Computed values

1. NbW in P4/mmm, 3/3 SL: DFT-PBEsol resistivity times mean free path, ρλ (along c) 10.13 10⁻¹⁶ Ω m²
2. NbWGe4 in P4/mmm, on the lattice of VWGe4: DFT-r2SCAN resistivity times mean free path, ρλ (along c) 46.66 10⁻¹⁶ Ω m²
3. RhO2 in P4_2/mnm, 3 GPa: DFT-PBEsol resistivity times mean free path, ρλ (along c) 11.89 10⁻¹⁶ Ω m²
4. AgAl4 in I4/m, keeping the CuAl4 lattice: DFT-r2SCAN resistivity times mean free path, ρλ (along c) 6.073 10⁻¹⁶ Ω m²
5. AlB2-type TiB2: DFT-r2SCAN resistivity times mean free path, ρλ (along c) 26.50 10⁻¹⁶ Ω m²
6. ZrGeSb in P4/nmm: DFT-PBEsol resistivity times mean free path, ρλ (along c) 63.01 10⁻¹⁶ Ω m²
7. NaAlSi in P4/nmm, (001) in-plane biaxial strain of -2%: DFT-PBEsol (remark: doubtful) resistivity times mean free path, ρλ (along c) 457.2 10⁻¹⁶ Ω m²
8. Ti3Ru2Al in P4/mmm: DFT-r2SCAN resistivity times mean free path, ρλ (along c) 16.44 10⁻¹⁶ Ω m²
9. Zr2HfCN2 in P-3m1: DFT-r2SCAN resistivity times mean free path, ρλ (along c) 12.76 10⁻¹⁶ Ω m²
10. γ-TiAl in P4/mmm: DFT-PBEsol resistivity times mean free path, ρλ (along c) 10.15 10⁻¹⁶ Ω m²
11. B2 ZrRu in Pm-3m, +1.5% biaxial strain in the (001) plane: DFT-PBE resistivity times mean free path, ρλ (along c) 17.45 10⁻¹⁶ Ω m², energy relative to the unstrained cell 8.081 meV/atom, mean in-plane stress, positive in tension 5.119 GPa
12. Hf2CO in R3m: DFT-r2SCAN resistivity times mean free path, ρλ (along c) 19.09 10⁻¹⁶ Ω m²